Computed values

| Compound | Space group | Case | Theory | Remark | Result |
|---|---|---|---|---|---|
| HfO2 | Pca21 | Si on Hf's site next to Y on Hf's site | hybrid DFT (HSE06) | - | E_bind for Si_Hf^{1+} + Y_Hf^{1-} → (Si_Hf-Y_Hf)^{0} (positive = bound) 0.42 eV; E_bind for Si_Hf^{0} + Y_Hf^{1-} → (Si_Hf-Y_Hf)^{1-} (positive = bound) 0.35 eV; E_bind for Si_Hf^{2-} + Y_Hf^{1-} → (Si_Hf-Y_Hf)^{3-} (positive = bound) -0.08 eV |
| β-Ga2O3 | C2/m | N-on-O substitution paired with a Zn-on-Ga substitution | hybrid DFT (HSE06) | the host may rearrange around N_O–Zn_Ga(+4) | E_bind for N_O^{4+} + Zn_Ga^{0} → (N_O-Zn_Ga)^{4+} (positive = bound) 1.45 eV |
| α-Al2O3 | - | Ge-on-Al substitution paired with a Zr-on-Al substitution | PBE0 | some electrons of Ge_Al–Zr_Al(-4) may be the host's own; Ge_Al–Zr_Al(-4) may not be converged; the host may rearrange around Ge_Al–Zr_Al(-4); some electrons of Ge_Al(-3) may be the host's own | E_bind for Ge_Al^{3-} + Zr_Al^{1-} → (Ge_Al-Zr_Al)^{4-} (positive = bound) 0.99 eV |
| HfZrO4 | Pc | Ga on Hf's site next to La on Zr's site, an ordered alloy | hybrid DFT (HSE06) | the host may rearrange around Ga_Hf–La_Zr(0); the host may rearrange around Ga_Hf(+1); the host may rearrange around La_Zr(+2) | E_bind for Fermi level at the host's own trapped hole's level (positive = bound) 0.94 eV |
| alpha-quartz SiO2 | P3_221 | Mg-on-Si substitution paired with a N-on-O substitution | PBE0 | Mg_Si–N_O(-3) may not be converged; Mg_Si–N_O can rearrange into a lower defect | E_bind for Mg_Si^{2-} + N_O^{1-} → (Mg_Si-N_O)^{3-} (positive = bound) -2.06 eV |
| c-In2O3 | - | missing In atom paired with an interstitial H atom | DFT (r2SCAN) | the host may rearrange around v_In–H_i(+1) | E_bind for V_In^{0} + H_i^{1+} → (V_In-H_i)^{1+} (positive = bound) 1.35 eV |
| wurtzite GaN | - | Sc-on-Ga substitution paired with a Si-on-Ga substitution | hybrid DFT (HSE06) | - | E_bind for Fermi energy at the valence band edge (positive = bound) 0.09 eV; E_bind for Fermi energy at mid-gap (positive = bound) 0.10 eV; E_bind for Fermi energy at the conduction band edge (positive = bound) 0.09 eV; E_bind for neutral defects (positive = bound) 0.09 eV |
| 4H-SiC | - | P-on-Si substitution paired with a P-on-Si substitution | hybrid DFT (HSE06) | - | E_bind for P_Si^{1+} + P_Si^{1+} → (P_Si-P_Si)^{2+} (positive = bound) -0.51 eV; E_bind for P_Si^{1+} + P_Si^{1+} + e⁻ → (P_Si-P_Si)^{1+} (positive = bound) -0.19 eV; E_bind for P_Si^{1+} + P_Si^{1+} + 2 e⁻ → (P_Si-P_Si)^{0} (positive = bound) -0.09 eV |